[rev-vdW-DF2] B4NAsSb2 (R3m, no. 160): unit cell volume (hexagonal axes, 24 atoms) = 350.4 Å³
[rev-vdW-DF2] TaMo2PtSe8 (P2/m, no. 10): unit cell volume (12 atoms) = 254.7 Å³